Simulation summary

With r2SCAN+U, we obtain for MnInO$_3$ (indium manganite) in P6$_3$/mmc a magnetic moment per formula unit of 0.00 μB.
With AM05, we obtain for VCo3 in P63/mmc a total magnetic moment of 0.00 μB per formula unit.
With PBEsol, we obtain for NiCu in Pm$\bar{3}$m a magnetic moment of 0.14 μB/formula unit.
With HSEsol, we obtain for Ga2S3 in Cmc21 a magnetic moment of 0.00 μB/formula unit.